r²SCAN run on lanthanum oxysulfate(001) slab (C2/c), outermost layer La, subsurface O finished: filled surface-state level above Ev = 0.23 eV, mean of the two principal surface stresses (tension positive) = 0.4 N/m
r2SCAN+rVV10 run on RbNaS(100) slab (P4/nmm), outermost layer RbNaS, subsurface RbNaS finished: filled surface-state level above Ev = 0.17 eV, energy of the lowest unoccupied surface state below the CBM = 0.35 eV, mean of the two principal surface stresses (tension positive) = -0.1 N/m
r²SCAN run on BaZn(CO3)2 (R-3), (10-14) surface, ending in O over O and CO finished: filled surface-state level above Ev = 0.18 eV, mean of the two principal surface stresses (tension positive) = 1.1 N/m
r²SCAN run on Mg2Ge3O8 (C2/m), (100) surface, ending in Mg over 4 O finished: filled surface-state level above Ev = 0.12 eV, mean of the two principal surface stresses (tension positive) = -2.4 N/m
r²SCAN run on jadeite (NaAlSi2O6) (C2/c), (110) surface plane, outermost layer O, subsurface AlO finished: filled surface-state level above Ev = 0.11 eV, energy of the lowest unoccupied surface state below the CBM = 0.70 eV, mean of the two principal surface stresses (tension positive) = 1.9 N/m
r2SCAN+U run on SrFe2(P2O7)2 (P-1), (001) surface, ending in half a plane of SrFe over O finished: filled surface-state level above Ev = 0.60 eV, energy of the lowest unoccupied surface state below the CBM = 0.39 eV, mean of the two principal surface stresses (tension positive) = 0.7 N/m
r²SCAN run on SrSmCuS3(100) slab (Pnma), outermost layer S, subsurface Sm and S (remark: 4f levels left out) finished: filled surface-state level above Ev = 0.27 eV, mean of the two principal surface stresses (tension positive) = -0.1 N/m
r²SCAN run on lead aluminate(100) slab (Ama2), outermost layer half a layer of PbO, subsurface AlO finished: filled surface-state level above Ev = 0.68 eV, mean of the two principal surface stresses (tension positive) = -0.2 N/m
r²SCAN run on dolomite-type CaSn(BO3)2(01-12) slab, outermost layer half a layer of O, subsurface B, O, half a layer of O and CaSn finished: filled surface-state level above Ev = 0.33 eV, energy of the lowest unoccupied surface state below the CBM = 0.19 eV, mean of the two principal surface stresses (tension positive) = 0.5 N/m
r²SCAN run on Ca2V2O7(O2) (C2/c), (001) surface plane, outermost layer O, subsurface O finished: filled surface-state level above Ev = 0.18 eV, energy of the lowest unoccupied surface state below the CBM = 0.40 eV, mean of the two principal surface stresses (tension positive) = 0.5 N/m
r²SCAN run on GdBi2O4I(102) slab (P4/mmm), outermost layer O, subsurface O and GdBi2I finished: filled surface-state level above Ev = 0.69 eV, mean of the two principal surface stresses (tension positive) = 0.7 N/m
r²SCAN run on BaCuP2O7(001) slab (P-1), outermost layer BaO, subsurface PO2 finished: filled surface-state level above Ev = 0.33 eV, mean of the two principal surface stresses (tension positive) = -0.2 N/m
r²SCAN run on Ag3(NO3)2(N3) (Cmc21), (100) surface plane, outermost layer O, subsurface NO finished: filled surface-state level above Ev = 0.33 eV, mean of the two principal surface stresses (tension positive) = -0.2 N/m
r²SCAN run on rubidium magnesium phosphate(001) slab (Pnma), outermost layer O, subsurface Rb finished: filled surface-state level above Ev = 0.27 eV, mean of the two principal surface stresses (tension positive) = 0.9 N/m
r2SCAN+rVV10 run on Ba2FeSbS5(100) slab (Pnma), outermost layer S, subsurface Sb finished: filled surface-state level above Ev = 0.21 eV, mean of the two principal surface stresses (tension positive) = 0.2 N/m
r²SCAN run on LiLa2SbO6(10-1) slab (P21/c), outermost layer O, subsurface O and O finished: filled surface-state level above Ev = 0.41 eV, energy of the lowest unoccupied surface state below the CBM = 1.49 eV, mean of the two principal surface stresses (tension positive) = 0.6 N/m
r2SCAN+U+rVV10 run on cesium tetrachloroferrate(III) (Pnma), (100) surface plane, outermost layer Cl, subsurface Cs finished: filled surface-state level above Ev = 0.19 eV, mean of the two principal surface stresses (tension positive) = 0.1 N/m
r²SCAN run on magnesium pyrosulfate(101) slab (P-1), outermost layer 2 O, subsurface SO2 finished: filled surface-state level above Ev = 0.48 eV, mean of the two principal surface stresses (tension positive) = 0.6 N/m
r2SCAN+rVV10 run on C24H26Cd2N4O10(-111) slab (P-1), outermost layer H, subsurface 2 H finished: filled surface-state level above Ev = 0.31 eV, mean of the two principal surface stresses (tension positive) = 0.3 N/m
r2SCAN+rVV10 run on Hg3ZrS2Cl6(001) slab (P21/c), outermost layer Hg, subsurface SCl finished: filled surface-state level above Ev = 0.94 eV, mean of the two principal surface stresses (tension positive) = -0.4 N/m
r2SCAN+rVV10 run on K3DyAs2S8(110) slab (C2/c), outermost layer K, subsurface As (remark: 4f levels left out) finished: filled surface-state level above Ev = 0.52 eV, mean of the two principal surface stresses (tension positive) = 0.2 N/m
r²SCAN run on SmBS3 (Pna21), (110) surface, ending in B over 2 S (remark: 4f levels left out) finished: filled surface-state level above Ev = 0.17 eV, energy of the lowest unoccupied surface state below the CBM = 0.20 eV, mean of the two principal surface stresses (tension positive) = 0.4 N/m
r2SCAN+rVV10 run on RbHgSbSe3(010) slab (P21/c), outermost layer Rb (out of RbSe), subsurface half a layer of Hg, Se (out of RbSe) and 2 Se finished: filled surface-state level above Ev = 0.12 eV, mean of the two principal surface stresses (tension positive) = -0.5 N/m
r²SCAN run on MgAlF5(010) slab (Immm), outermost layer F, subsurface MgAlF3 finished: filled surface-state level above Ev = 0.99 eV, mean of the two principal surface stresses (tension positive) = 0.2 N/m
r²SCAN run on Ca2HfSnN4 (P2/m), (31-1) surface, ending in N (out of Ca2HfSnN4) over Ca2HfSnN3 (out of Ca2HfSnN4) and Ca2HfSnN4 finished: filled surface-state level above Ev = 0.93 eV, energy of the lowest unoccupied surface state below the CBM = 0.19 eV, mean of the two principal surface stresses (tension positive) = -1.2 N/m
r2SCAN+rVV10 run on WO(SO4)2(110) slab (P21/c), outermost layer 2 O (out of 3 O), subsurface O, O (out of 3 O) and OS finished: filled surface-state level above Ev = 0.63 eV, mean of the two principal surface stresses (tension positive) = 0.0 N/m
r2SCAN+U run on TaVO4(001) slab (P2/c), outermost layer 2 O, subsurface TaV finished: filled surface-state level above Ev = 0.20 eV, mean of the two principal surface stresses (tension positive) = 0.7 N/m
r2SCAN+U run on SrCaCoF7(100) slab (Pnma), outermost layer F, subsurface CaF4 finished: filled surface-state level above Ev = 0.52 eV, energy of the lowest unoccupied surface state below the CBM = 0.11 eV, mean of the two principal surface stresses (tension positive) = 0.4 N/m
r²SCAN run on thortveitite-type scandium pyrogermanate(110) slab (C2/m), outermost layer 2 O, subsurface Sc finished: filled surface-state level above Ev = 0.41 eV, mean of the two principal surface stresses (tension positive) = 1.9 N/m
r2SCAN+rVV10 run on KSmS2 (R-3m), (10-14) surface, ending in S over KSm (remark: 4f levels left out) finished: filled surface-state level above Ev = 0.13 eV, mean of the two principal surface stresses (tension positive) = 0.5 N/m